Formula & Symmetry & Method & Result \\
\hline
LaAg2GaS4 & I-4 & DFT (r2SCAN) & unit cell volume (Z = 2) 402.1 Å³ \\
C8H7FO3 & C2 & r²SCAN+rVV10 & cell volume 718.2 Å³; number of atoms in the cell 76; volume per atom 9.450 Å³ \\
AlVO$_4$ & #141 & MS2 & unit-cell volume (Z = 4) 263.9 Å³; volume per atom 11.00 Å³ \\
Hg$_4$ZnTe$_5$ & #119 & DFT (LDA) & conventional cell volume 644.9 Å³; number of formula units Z 2 \\
ZnIn$_2$S$_2$Se$_2$ & #5 & DFT (PBEsol) & unit cell volume 349.7 Å³; number of atoms in the cell 14 \\
ZnSiS$_3$ & #9 & DFT (PBEsol) & unit cell volume 406.5 Å³; number of atoms in the cell 20 \\
h-BN & - & r²SCAN+rVV10 & cell volume V 35.39 Å³; number of formula units Z 2; volume per atom 8.848 Å³ \\
Cu6Zn6Al & Fmm2 & DFT (r2SCAN) & conventional cell volume 1326 Å³; number of atoms in the cell 104 \\
IrRu & #59 & hybrid DFT (HSE06) & cell volume V (Z = 2) 54.39 Å³ \\
SbOI & #129 & r²SCAN+rVV10 & volume of the conventional unit cell (Z = 2) 138.4 Å³ \\
TiMoHfC$_3$ & #156 & optB88-vdW & unit cell volume (12 atoms) 165.3 Å³; volume per atom 13.77 Å³ \\
RuCo$_4$Si$_{10}$ & #12 & GFN1-xTB (tight binding) & unit cell volume (30 atoms) 426.6 Å³ \\
KCaBO$_3$ & #15 & r²SCAN0 & unit cell volume 318.7 Å³; number of atoms in the cell 24 \\
LaLiIn & #194 & PET-MAD-S 1.6 (machine-learned potential) & volume of the unit cell 157.2 Å³; number of formula units Z 2; volume per atom 26.20 Å³ \\
Ni3OF5 & P2/m & r²SCAN+U & volume of the unit cell 198.4 Å³; number of formula units Z 2 \\
Ga$_2$S$_2$Se & #109 & PET-OMAD-S+D3(BJ) (machine-learned potential) & conventional cell volume 461.8 Å³; number of formula units Z 4; volume per atom 23.09 Å³ \\
GeC & #136 & GFN1-xTB (tight binding) & unit-cell volume (8 atoms) 104.9 Å³ \\
Ti2PdPtGe2 & P-4m2 & optB88-vdW & volume of the unit cell 106.9 Å³; number of atoms in the cell 6 \\
CsSrBiBr$_6$ & #149 & DFT (PBEsol) & conventional cell volume (Z = 1) 393.2 Å³; volume per atom 43.68 Å³ \\
B2 YZn & Pm-3m & MACE-MPA-0 (machine-learned potential) & cell volume 45.73 Å³; number of formula units Z 1 \\
MgIn$_2$Se$_4$ & #111 & DFT (r2SCAN) & volume of the unit cell 201.0 Å³; number of atoms in the cell 7 \\
MoPtSe$_2$Te$_2$ & #164 & rev-vdW-DF2 & unit-cell volume 139.9 Å³; number of atoms in the cell 6 \\
LiAlS$_2$ & #33 & DFT (r2SCAN) & volume of the conventional unit cell (16 atoms) 318.1 Å³ \\
Ag$_2$Ti$_2$VO$_6$(PO$_4$) & #5 & r²SCAN+rVV10 & unit-cell volume (32 atoms) 381.8 Å³ \\
Ge$_2$SiC & #187 & r²SCAN+rVV10 & volume of the unit cell 88.74 Å³; number of formula units Z 1 \\
Y$_3$Zr$_2$TaN$_6$ & #12 & DFT (r2SCAN) & cell volume V (24 atoms) 307.0 Å³ \\
CaAg$_4$Br$_8$ & #166 & r²SCAN+rVV10 & unit cell volume (hexagonal axes, Z = 3) 1086 Å³ \\
K2SrTa2O7 & I4/mmm & hybrid DFT (HSE06) & unit cell volume (Z = 2) 345.6 Å³ \\
tetragonal perovskite SrRuO$_3$ & #140 & DFT (PBE) & unit-cell volume (Z = 4) 248.7 Å³ \\
MgGeHf$_2$O$_6$ & #146 & rev-vdW-DF2 & unit cell volume (hexagonal axes, 30 atoms) 369.3 Å³ \\
CuC$_4$N$_3$ & #12 & r²SCAN+rVV10 & unit cell volume (Z = 4) 423.7 Å³ \\
NbRu$_2$Cu & #123 & PET-OMat-S (machine-learned potential) & unit cell volume 57.38 Å³; number of formula units Z 1 \\